| Compound | Space group | Case | Method | Remark | Result |
|---|---|---|---|---|---|
| C5 Mn4 | I4/m | - | LDA | - | calculated bandgap energy 0.00 eV |
| Cs6OCl4 | R-3c | holes | r2SCAN + SOC | The holes are so heavy that they may hop rather than move in bands, which the calculation assumes | thermopower at 900 K for a doping level of 1e+18 cm⁻³ 820 uV/K; thermopower at 900 K for a doping level of 1e+19 cm⁻³ 622 uV/K; thermopower at 900 K for a doping level of 1e+20 cm⁻³ 423 uV/K; thermopower at 900 K for a doping level of 1e+21 cm⁻³ 219 uV/K |
| tetragonal HgCdTe2(100) [zincblende (110)]/zircon-type TbVO4(100) stack | - | - | r2SCAN+rVV10 | - | ideal work of separation 0.532 J m-2; minimum interfacial distance 2.38 Å; interface dipole Δ 0.0668 eV |
| Cl9 In1 Li1 Nb3 | P-1 | - | r2SCAN shifted to the HSE06 gap | - | calculated energy difference ΔE (absorption onset minus band gap) 0.05 eV; threshold energy for direct absorption of 10 per micrometer 1.50 eV; α_direct at λ = 589 nm 0.00 per μm; ideal solar cell efficiency for a 0.5 μm thick absorber with direct absorption only 19.2 % |
| tetragonal InGaSb2(100) [zincblende (110)]/cubic InAs(110) stack | - | - | r2SCAN+rVV10 | - | ideal work of separation 1.30 J m-2; minimum interfacial distance 2.61 Å; interface dipole Δ -0.153 eV |
| Zr4Zn2O | C2/m | - | r2SCAN | - | highest lattice vibrational frequency 441 cm⁻¹; average phonon wavenumber 187 cm⁻¹; Θ_D from the first moment of the phonon DOS 359 K; maximum phonon gap 88 cm⁻¹; zero-point energy (ZPE) 34.8 meV/atom; specific heat c_v at 298 K 0.315 J/(g K) |
| O5 Sr1 Zr2 | Cmcm | - | r2SCAN | - | enthalpy of formation -3.61 eV atom⁻¹ |
| Mg1 O2 Zn1(10-10) | P3m1 | terminated by MgO over ZnO, from the bulk band edges | HSE06 | - | surface EA 2.54 eV |
| Cr4 La1 Se8 | R-3m | AFM, alternating (10-10) planes | PBEsol | - | electronic DOS in a window of about ±0.4 eV centered on the Fermi energy 0.420 states/eV per atom; maximum site-projected spin moment 2.672 μB; energy relative to the FM-initialized state 8.25 meV per Cr atom |
| C2 Hf1 Zr2 | Immm | - | r2SCAN | metallic, and in good metals electrons carry most of the heat | bulk/shear modulus ratio 1.51; longitudinal acoustic velocity 6.25 km/s; transverse acoustic velocity 3.71 km/s; average sound speed v_avg 4.11 km/s; Debye characteristic temperature 491 K; κ_L,min 1.2 W/mK |
| Ag1 Cd1 Cu1 Se4 Si1 | I-4 | - | HLE16 | - | average high-frequency dielectric constant 5.787; long-wavelength index of refraction (isotropic average) 2.406 |
| Cu4 In1 Y1 | F-43m | - | HSE06 + SOC | - | intrinsic carrier concentration at 300 K 3.2e+19 per cm³; intrinsic carrier concentration at 600 K 5.7e+19 per cm³; intrinsic carrier concentration at 900 K 9.7e+19 per cm³ |
| Ca2 Pd3 Y2 | R-3m | - | r2SCAN | - | V_zz(Ca) -1.62 ×10²¹ V/m²; quadrupole asymmetry parameter for calcium 0.00; absolute value of eQV_zz/h at the calcium nucleus 1.59 MHz; highest-frequency Ca NQR line 0.341 MHz; V_zz(Y) 5.34 ×10²¹ V/m²; quadrupole asymmetry parameter for yttrium 0.00 |
| As4 Co1 Fe3 Li4 | P-42m | - | r2SCAN | - | magnetic moment 0.08 Bohr magnetons per atom |
| MoCu3Te4 | P-43m | - | PBEsol | - | bulk modulus 37 GPa |
| Al3 Pt1 Si2 Y3 | P-62m | - | r2SCAN | - | real part of the relative permittivity at 633 nm 8.8; Im(ε) at 633 nm 21 |